DFT results

Calculations on SiSe2 in P21/c (at 600 K) with r2SCAN+rVV10 yield a median vg of heat-carrying phonons along the κ_max direction of 1.4 km s⁻¹ and a median phonon lifetime (heat-carrying modes, κ_max direction) of 6.1 ps.